We ran DFT-r2SCAN on Fe3CoAs8 (space group P2/m) and found that its site-resolved magnetic moment (Co) is 0.64 μB.

When amorphous Ge₂₁As₂₉Se₅₀ is calculated with r²SCAN+rVV10 (remark: a learned potential made the glass), the mass density (ρ) is 4.394 g/cm^3, the elastic modulus is 18.654 GPa, the mean coordination is 2.707, the mean bond length is 2.424 Å and the ΔE_form is -0.093 eV atom⁻¹.